Computed values

## Mg2Pd9Ag in P4/mmm
r²SCAN results
E_above_hull: 13 meV/atom
E_coh: 3.92 eV per atom
density of states at the Fermi energy: 0.90 per eV per atom
Sommerfeld constant without mass enhancement: 25.4 mJ/(mol K²)
ρ: 10.11 g/cc

## MgHf2In in P4/mmm
r²SCAN results
E_above_hull: 64 meV/atom
E_coh: 4.31 eV per atom
density of states at the Fermi energy: 0.83 per eV per atom
Sommerfeld constant without mass enhancement: 7.84 mJ/(mol K²)
ρ: 9.70 g/cc
E_form (SOC): -0.102 eV per atom

## Ca2Cu5Au5 in Pmmm
r²SCAN results
E_above_hull: 28 meV/atom
E_coh: 3.76 eV per atom
density of states at the Fermi energy: 0.34 per eV per atom
Sommerfeld constant without mass enhancement: 9.7 mJ/(mol K²)
ρ: 10.9 g/cc
E_form (SOC): -0.382 eV per atom

## Sc2TiPt9 in P4/mmm
r²SCAN results
E_above_hull: 0.0 meV/atom
E_coh: 6.39 eV per atom
density of states at the Fermi energy: 0.55 per eV per atom
Sommerfeld constant without mass enhancement: 15.5 mJ/(mol K²)
ρ: 16.9 g/cc
E_form (SOC): -1.042 eV per atom